Q: What does r2SCAN+rVV10 with HSE06 band edges give for the ZnGa$_2$O$_4$(100)/tetragonal PbTiO$_3$(210) heterojunction?
A: The valence band offset of ZnGa$_2$O$_4$ with respect to PbTiO$_3$ is -1.56 eV and the conduction band offset of ZnGa$_2$O$_4$ with respect to PbTiO$_3$ is 0.00 eV.

Q: What does r2SCAN+rVV10 with HSE06 band edges give for the monoclinic ZrO$_2$(110)/BaAl$_2$Te$_4$(100) heterojunction?
A: The valence band offset of ZrO$_2$ with respect to BaAl$_2$Te$_4$ is -0.80 eV and the conduction band offset of ZrO$_2$ with respect to BaAl$_2$Te$_4$ is 2.39 eV.

Q: What does r2SCAN+rVV10 with HSE06 band edges give for Immm K2PtS2(011) on P63/mmc WS2(0001)?
A: The valence band offset of K$_2$PtS$_2$ with respect to WS$_2$ is 0.55 eV and the conduction band offset of K$_2$PtS$_2$ with respect to WS$_2$ is 1.45 eV.

Q: What does r2SCAN+rVV10 with HSE06 band edges give for the tetragonal GeO$_2$(110)/Ba$_2$In$_2$O$_5$(100) heterojunction?
A: The valence band offset of GeO$_2$ with respect to Ba$_2$In$_2$O$_5$ is -3.00 eV and the conduction band offset of GeO$_2$ with respect to Ba$_2$In$_2$O$_5$ is -1.43 eV.

Q: What does r2SCAN+rVV10 with HSE06 band edges give for the YNiSb(100)/HfSe$_2$(0001) heterojunction?
A: The valence band offset of YNiSb with respect to HfSe$_2$ is 0.685 eV and the conduction band offset of YNiSb with respect to HfSe$_2$ is 0.0868 eV.

Q: What does r2SCAN+rVV10 with HSE06 band edges give for the La$_2$SiO$_5$(100)/TaON(100) heterojunction?
A: The valence band offset of La$_2$SiO$_5$ with respect to TaON is 0.0247 eV and the conduction band offset of La$_2$SiO$_5$ with respect to TaON is 3.19 eV.

Task: estimate the r2SCAN+rVV10 with HSE06 band edges result for Fd-3m C(110) on P63/mmc SrIn2P2(0001).
Answer: valence band offset of C with respect to SrIn$_2$P$_2$ -1.76 eV and conduction band offset of C with respect to SrIn$_2$P$_2$ 2.54 eV

Task: estimate the r2SCAN+rVV10 with HSE06 band edges result for the InGaP$_2$(100) [zincblende (110)]/LaRhO$_3$(001) heterojunction.
Answer: valence band offset of InGaP$_2$ with respect to LaRhO$_3$ 0.480 eV and conduction band offset of InGaP$_2$ with respect to LaRhO$_3$ 0.114 eV

Task: estimate the r2SCAN+rVV10 with HSE06 band edges result for the Ba$_3$In$_2$O$_6$(001)/Cu$_2$O(110) heterojunction.
Answer: valence band offset of Ba$_3$In$_2$O$_6$ with respect to Cu$_2$O -1.27 eV and conduction band offset of Ba$_3$In$_2$O$_6$ with respect to Cu$_2$O -1.10 eV

Task: estimate the r2SCAN+rVV10 with HSE06 band edges result for the Ca$_2$SiO$_4$(010)/rhombohedral Ga$_2$O$_3$(01$\bar{1}$2) heterojunction.
Answer: valence band offset of Ca$_2$SiO$_4$ with respect to Ga$_2$O$_3$ 0.04 eV and conduction band offset of Ca$_2$SiO$_4$ with respect to Ga$_2$O$_3$ 1.33 eV

Task: estimate the r2SCAN+rVV10 with HSE06 band edges result for the CaH$_2$(011)/AlAs(110) heterojunction.
Answer: valence band offset of CaH$_2$ with respect to AlAs -1.70 eV and conduction band offset of CaH$_2$ with respect to AlAs 0.45 eV

Task: estimate the r2SCAN+rVV10 with HSE06 band edges result for the KLaO$_2$(0001)/La$_2$SiO$_5$(10$\bar{1}$) heterojunction.
Answer: valence band offset of KLaO$_2$ with respect to La$_2$SiO$_5$ 3.88 eV and conduction band offset of KLaO$_2$ with respect to La$_2$SiO$_5$ 2.77 eV

Q: What does r2SCAN+rVV10 with HSE06 band edges give for the AlP(110)/La$_3$TaO$_7$(001) heterojunction?
A: The valence band offset of AlP with respect to La$_3$TaO$_7$ is 2.59 eV and the conduction band offset of AlP with respect to La$_3$TaO$_7$ is -0.08 eV.

Q: What does r2SCAN+rVV10 with HSE06 band edges give for the Bi$_2$O$_2$Te(101)/rhombohedral InSe(0001) heterojunction?
A: The valence band offset of Bi$_2$O$_2$Te with respect to InSe is 1.10 eV.

Q: What does r2SCAN+rVV10 with HSE06 band edges give for the NaBr(100)/Ba$_2$ZrO$_4$(001) heterojunction, fit 2?
A: The valence band offset of NaBr with respect to Ba$_2$ZrO$_4$ is -1.66 eV and the conduction band offset of NaBr with respect to Ba$_2$ZrO$_4$ is -0.935 eV.

Task: estimate the r2SCAN+rVV10 with HSE06 band edges result for the La$_2$O$_2$S(0001)/AgGaSe$_2$(101) heterojunction.
Answer: valence band offset of La$_2$O$_2$S with respect to AgGaSe$_2$ -0.32 eV and conduction band offset of La$_2$O$_2$S with respect to AgGaSe$_2$ 2.37 eV

Q: What does r2SCAN+rVV10 with HSE06 band edges give for the YSF(0001)/hexagonal MoTe$_2$(0001) heterojunction?
A: The valence band offset of YSF with respect to MoTe$_2$ is -1.41 eV and the conduction band offset of YSF with respect to MoTe$_2$ is 0.915 eV.

Q: What does r2SCAN+rVV10 with HSE06 band edges give for P3121 GeO2(10-11) on F-43m CuI(110)?
A: The valence band offset of GeO$_2$ with respect to CuI is -3.30 eV and the conduction band offset of GeO$_2$ with respect to CuI is -0.428 eV.

Task: estimate the r2SCAN+rVV10 with HSE06 band edges result for the Lu$_2$Ti$_2$O$_7$(100)/RbBr(100) heterojunction.
Answer: valence band offset of Lu$_2$Ti$_2$O$_7$ with respect to RbBr 0.895 eV and conduction band offset of Lu$_2$Ti$_2$O$_7$ with respect to RbBr -0.193 eV

Task: estimate the r2SCAN+rVV10 with HSE06 band edges result for the SrCuAs(0001)/InGaZnO$_4$(11$\bar{2}$0) heterojunction.
Answer: valence band offset of SrCuAs with respect to InGaZnO$_4$ 3.23 eV and conduction band offset of SrCuAs with respect to InGaZnO$_4$ 0.77 eV

Q: What does r2SCAN+rVV10 with HSE06 band edges give for the Co$_3$O$_4$(110)/AlAs(110) heterojunction?
A: The valence band offset of Co$_3$O$_4$ with respect to AlAs is -1.43 eV and the conduction band offset of Co$_3$O$_4$ with respect to AlAs is -0.21 eV.

Task: estimate the r2SCAN+rVV10 with HSE06 band edges result for the SiO$_2$(101) (I$\bar{4}$2d)/TeO$_3$(10$\bar{1}$1) heterojunction.
Answer: valence band offset of SiO$_2$ with respect to TeO$_3$ -0.63 eV and conduction band offset of SiO$_2$ with respect to TeO$_3$ 4.05 eV

Task: estimate the r2SCAN+rVV10 with HSE06 band edges result for the BaO(100)/cubic LaAlO$_3$(100) heterojunction.
Answer: valence band offset of BaO with respect to LaAlO$_3$ 0.725 eV and conduction band offset of BaO with respect to LaAlO$_3$ -0.917 eV

Q: What does HSE06 give for the CdSnAs$_2$(110)/InAs(110) heterojunction (remark: not checked against measurements)?
A: The valence band offset of CdSnAs$_2$ with respect to InAs is 0.06 eV and the conduction band offset of CdSnAs$_2$ with respect to InAs is -0.04 eV.